## NiSiSe3 in No. 12
r2SCAN+rVV10 results
volume: 22.7 Å³/atom

## K2Mg(SO4)2·2H2O in P-1
HSE results
calculated band gap: 7.35 eV

## In2BiS in No. 123
optB86b-vdW results
volume: 26.9 Å³/atom

## cadmium metasilicate in No. 15
r²SCAN results
energy above hull: 21 meV/atom
cohesive energy: 5.20 eV/atom
density: 5.13 g/cm³
experimental value: CdSiO3 (orthorhombic): density 4.93 g/cm³ (298 K)

## barium nickel fluoride in No. 36
r2SCAN+U results
rms displacement along one axis at 0 K (Ba): 0.041 Å
rms displacement along one axis at 0 K (Ni): 0.041 Å
rms displacement along one axis at 0 K (F): 0.066 Å

## YPt10Bi in No. 47
r²SCAN results
plasma frequency: 4.38 eV
rms Fermi velocity: 4.41 ×10⁵ m/s
resistivity times mean free path: 12.1 ×10⁻¹⁶ Ω m²
lowest plasma frequency: 3.99 eV
highest plasma frequency: 5.02 eV
resistivity times mean free path along best axis: 8.92 ×10⁻¹⁶ Ω m²

## Fr3KCl4 in No. 65
r2SCAN+rVV10 results
distance to the next valence band: 0.00 eV

## LiHo3Ge2O8F2 in No. 15, substitutional Sb on the Ge site
HSE results
remark: 4f levels left out
transition level above valence band (+1/-1): 4.16 eV
transition level below conduction band (+1/-1): 2.02 eV

## ZnIn2GeN4 in No. 121
r²SCAN results
electronic permittivity: 7.02
ionic permittivity: 5.35
refractive index: 2.65
birefringence: 0.005
reflectance below the gap: 0.204
electronic polarisability: 17.1 Å³ per formula unit

## CdI2-type silicon disulfide, +2.25% strain applied along the [11-20] axis
B3LYP results
calculated band gap: 2.55 eV

## K2CdP2O7 in No. 15
HSE results
electronic permittivity: 2.57
refractive index: 1.60
birefringence: 0.007
reflectance below the gap: 0.054
electronic polarisability: 13.6 Å³ per formula unit

## CuZnCr4S8 in I-4m2, neutral S vacancy (next to 3 Cr and 1 Cu), 28-atom cell, from the pure elements
GGA-PBEsol results
formation energy: 2.71 eV

## Ca3Sb2Te2S4 in No. 166
r2SCAN+rVV10 results
elastic constant (C11): 96.5 GPa
elastic constant (C12): 25.1 GPa
elastic constant (C13): 22.7 GPa
elastic constant (C33): 52.0 GPa
elastic constant (C44): 20.7 GPa
elastic constant (C14): -7.6 GPa

## Tl4Ge8S3 in No. 164
r2SCAN+rVV10 results
formation energy: -0.06 eV/atom

## bismuth dioxide in No. 15
r²SCAN results
magnetic moment: 0.00 μB/atom

## CsSeO2F in Pnma, (010) surface
r²SCAN results
remark: about 0.7 eV less on a face of like energy
surface semilocal ionisation energy: 6.59 eV
surface semilocal electron affinity: 3.45 eV